GGA-PBEsol gives LaAlSeS (space group Pm, #6) a cell volume of 91.41 Å³ and a number of atoms in the cell of 4.

GGA-PBE gives LaScCu2O4 (space group C2/m) a cell volume of 250.6 Å³, a number of atoms in the cell of 16 and a volume per atom of 15.67 Å³.

GGA-PBEsol gives Al6P3As2Sb (space group C2, #5) a cell volume of 541.7 Å³ and a number of formula units Z of 2.

GGA-PBEsol gives WCrSi4 (space group Cmmm) a cell volume of 151.2 Å³, a number of formula units Z of 2 and a volume per atom of 12.60 Å³.

r²SCAN predicts that BaPt2Sb2 (space group C2/m, #12) has a cell volume (20 atoms) of 487.4 Å³ and a volume per atom of 24.37 Å³.

r2SCAN+U gives Cs4Mn3(AsF6)F9 (space group P4/nmm) a cell volume (46 atoms) of 790.3 Å³ and a volume per atom of 17.18 Å³.

GGA-PBE predicts that YPt2Al (space group Pnma, #62) has a cell volume (Z = 4) of 295.8 Å³ and a volume per atom of 18.49 Å³.

r²SCAN predicts that Eu2MgGa3 (space group Cm, #8) has a cell volume (12 atoms) of 281.4 Å³.

GGA-PBE gives tetragonal BaTiO3 a cell volume (Z = 1) of 68.10 Å³ and a volume per atom of 13.62 Å³.

GFN1-xTB (tight binding) predicts that WSeS (space group P-6m2, #187) has a cell volume (12 atoms) of 214.9 Å³.

GGA-PBEsol gives Mn2P2O7 (space group P2_1/c, #14) a cell volume of 248.4 Å³ and a number of atoms in the cell of 22.

GGA-PBEsol gives TiP (space group Fm-3m, #225) a cell volume of 120.2 Å³ and a number of formula units Z of 4.